Calculations on tetragonal CoCu$_2$Al (P4/mmm) with PBE yield an average Fermi velocity of 3.405 10⁵ m/s, a polycrystalline shear modulus in the Voigt-Reuss-Hill approximation of 70.81 GPa, a Young's modulus E in the Hill approximation of 184.8 GPa and a ν$_H$ of 0.305. With vdW-DF-cx, we obtain for rhombohedral IrAl$_3$ (R$\bar{3}$m) (remark: doubtful) an average Fermi velocity of 6.290 10⁵ m/s. Calculations on anti-CdI2-type Ta$_2$C (-1.2% biaxial strain in the (0001) plane) with WC (remark: doubtful) yield an average Fermi velocity of 4.116 10⁵ m/s. Calculations on beta-brass (CuZn) (at 12 GPa) with PBEsol yield an average Fermi velocity of 13.66 10⁵ m/s, a Drude plasma energy ħω_p averaged over directions of 9.990 eV and a ρ × λ (directional average) of 6.777 10⁻¹⁶ Ω m². Calculations on NaCl-type InP with PBE (remark: doubtful) yield an average Fermi velocity of 7.124 10⁵ m/s. With PBE, we obtain for LiGa (Fd-3m) (-1% biaxial strain in the (001) plane) an average Fermi velocity of 6.260 10⁵ m/s, a ΔE vs. the undeformed cell of 0.351 meV per atom and an average in-plane stress (tensile positive) of -0.491 GPa. With PBEsol, we obtain for B2 PdCu an average Fermi velocity of 3.714 10⁵ m/s, a Drude plasma energy ħω_p averaged over directions of 5.999 eV and a ρ × λ (directional average) of 8.578 10⁻¹⁶ Ω m². Calculations on L12 Ni$_3$Ge (Pm$\bar{3}$m) with LDA+SOC yield an average Fermi velocity of 1.425 10⁵ m/s.